DFT results

Crystal & Symmetry & Case & Theory & Remark & Result \\
\hline
defect chalcopyrite zinc gallium selenide & I$\bar{4}$ & T = 300 K & r2SCAN & - & percentage ratio of third-order to harmonic forces under classical thermal sampling 18; four-phonon percentage of the total scattering rate of heat-carrying phonons 8; off-diagonal contribution to lattice thermal conductivity in percent 1 \\
Heusler InCu$_{2}$Sc (111) surface & - & half a plane of Cu termination above Sc and, on the other side, half a plane of Cu termination above In & r2SCAN & - & average surface energy of the two slab faces 1.60 J m-2; mean direction-averaged surface stress (tensile positive) 1.6 N/m \\
ZrHgAg$_{2}$STe$_{3}$ & Cm & - & HSE06 & - & calculated E$_{gap}$ 0.80 eV \\
Hf$_{0.94}$Zr$_{0.06}$O$_{0.898}$N$_{0.735}$ glass & - & - & r2SCAN+rVV10 & a learned potential made the glass & density 9.716 g cm⁻³; E-modulus 163.168 GPa; average coordination number of the cations 5.930; average bond distance 2.132 angstrom; formation energy per atom (E$_{form}$) -2.775 eV per atom \\
InBi$_{4}$Se$_{7}$ (indium bismuth selenide) & P$\bar{3}$m1 & ε$_{biax}$ = +1% in the (0001) plane & r2SCAN-L & doubtful: the average over energy may be far from the value at the Fermi level itself, and can even change the other way & electronic density of states near the Fermi level (within about 0.4 eV) 0.243 states/eV per atom \\
GaAl$_{2}$N$_{3}$ (gallium aluminum nitride) & P$\bar{3}$m1 & uniaxially strained by +2% along [11$\bar{2}$0] & r2SCAN & - & volume per atom 8.7 Å³ per atom \\
KCs$_{2}$OI & P4/mmm & - & TM & - & heat of formation -1.34 eV per atom \\
C$_{26}$H$_{30}$Cu$_{2}$N$_{4}$O$_{10}$ & P$\bar{1}$ & - & r2SCAN+rVV10 shifted to the HSE06 gap & - & direct-transition absorption onset at α = 1 × 10⁴ cm⁻¹ 4.38 eV; calculated absorption onset energy minus bandgap 0.38 eV; direct-transition absorption onset at α = 10 × 10⁴ cm⁻¹ 5.06 eV; linear absorption coefficient (direct transitions, 589 nm) 0.00 per μm; limiting efficiency of a 0.5-micrometre-thick solar cell based on the direct absorption spectrum 0.0 % \\
Cd$_{3}$Be$_{2}$SSe$_{4}$ & I$\bar{4}$m2 & at the lattice parameters of Be$_{2}$Zn$_{3}$SSe$_{4}$ & GW (G₀W₀@r2SCAN) & - & calculated lowest direct band-gap energy E$_{dir}$ 2.499 eV \\
RhCuGa$_{6}$ intermetallic & Cmmm & - & r2SCAN & - & number of 4p electrons per gallium atom in filled states 2.0; centroid of the occupied Ga 4p PDOS (E$_{F}$ = 0) -3.76 eV \\
SrCaMgBi$_{2}$ intermetallic & Cmc2$_{1}$ & T = 300 K & r2SCAN+rVV10 & - & Λ$_{median}$ of heat-carrying phonons 30 nm; median group velocity v$_{g}$ of the heat carriers 1.8 km s⁻¹; median phonon lifetime (heat-carrying modes) 16 ps \\
Ti2VNi3 & R-3m & - & MVS & - & electronic density of states near the Fermi level (within about 0.2 eV) 1.269 states/eV per atom \\